r2SCAN meta-GGA predicts that Mo$_{4}$ZrHf (F-43m) has a unit cell volume of 434.2 Å³ and a number of formula units Z of 4. r2SCAN meta-GGA predicts that TaLuKRbO$_{5}$ (P4/nmm) has a unit cell volume of 287.5 Å³ and a number of atoms in the cell of 18. DFT (PBE) gives Sn$_{2}$Pb$_{4}$S$_{4}$TeSe (Amm2) a unit cell volume of 710.6 Å³ and a number of formula units Z of 2. r2SCAN meta-GGA gives ScSbS$_{2}$ (C2/c) a unit cell volume of 381.2 Å³ and a number of formula units Z of 4. r2SCAN meta-GGA gives AuSrP (P-6m2) a unit cell volume (9 atoms) of 208.4 Å³. DFT (PBEsol) predicts that Sc6RuP2 (P-62m) has a unit cell volume of 167.2 Å³ and a number of atoms in the cell of 9. r2SCAN meta-GGA predicts that ZnCu$_{2}$SiTe$_{3}$S (P1) has a unit cell volume of 193.4 Å³, a number of formula units Z of 1 and a volume per atom of 24.18 Å³. PET-MAD-S 1.6 (machine-learned potential) predicts that In3Ga3AlSb7 (R3m) has a unit cell volume (hexagonal axes) of 1327 Å³ and a number of atoms in the cell of 42. r2SCAN+U predicts that orthorhombic Nd2 Ni1 O4 (Immm) has a unit cell volume (14 atoms) of 193.2 Å³. r2SCAN meta-GGA gives RhCr$_{2}$TlO$_{8}$ (P-3m1) a unit cell volume (Z = 1) of 189.7 Å³. PET-OMat-S (machine-learned potential) gives Sr$_{3}$BaC$_{8}$ (C2) a unit cell volume (24 atoms) of 494.7 Å³. r2SCAN meta-GGA gives Au$_{2}$Ag$_{3}$Ba$_{3}$ (Cmcm) a unit cell volume (32 atoms) of 990.7 Å³.